Computed values

r2SCAN run on MgCu2Au6 (space group C2/m) finished: average partial charge on magnesium by Bader partitioning = 1.64 e, average partial charge on copper by Bader partitioning = 0.30 e, average partial charge on gold by Bader partitioning = -0.37 e
r²SCAN + spin-orbit coupling run on CuAuAl2Te4 (space group I-4) finished: conductivity-to-relaxation-time ratio (undoped, a direction, 600 K) = 3.9e-05 ×10¹⁸ per Ω m s, conductivity-to-relaxation-time ratio (undoped, a direction, 900 K) = 0.0033 ×10¹⁸ per Ω m s, intrinsic σ/τ along c at 600 K = 3.7e-05 ×10¹⁸ per Ω m s, intrinsic σ/τ along c at 900 K = 0.0032 ×10¹⁸ per Ω m s
r2SCAN run on Tl2InAlP4 (space group I-4) finished: bulk modulus K = 66 GPa
r2SCAN run on Mg2RhIrSn4 (space group Amm2) finished: formation enthalpy = -0.4 eV atom⁻¹
r2SCAN run on Y3ZrO6 (space group R-3) (remark: has imaginary modes) finished: maximum imaginary frequency in the phonon spectrum (given as negative) = -224 cm-1
r2SCAN run on Pt3Sn (space group P63/mmc) finished: reflectance (λ = 450 nm) = 57 %, reflectance (λ = 550 nm) = 55 %, reflectance (λ = 633 nm) = 54 %, reflectance (λ = 650 nm) = 54 %
r2SCAN run on Rb2Au2Se3S (space group Amm2) finished: computed energy gap = 1.2 eV
r²SCAN+rVV10 run on copper diselenide (010) (Pnnm)/alumina(01-12) (R-3c) finished: minimum interfacial distance = 2.66 Å, interfacial dipole = -0.229 eV
r2SCAN run on Rb2MgMn2ZnAs4 (010) surface (space group C222) finished: E_surf = 0.3 J m⁻²
r2SCAN run on Ca4P6N12S (space group I-43m) finished: r2SCAN band gap before spin-orbit correction = 4.71 eV
r2SCAN run on LaPt3Ge2 (space group C2/m) finished: worst-axis ρ0λ = 33.1 ×10⁻¹⁶ Ω m²
GFN1-xTB (tight binding) run on SiGe3 (space group I-42d) finished: frequency of the lowest Γ-point optical mode (negative values denote imaginary frequencies) = 69.53 cm-1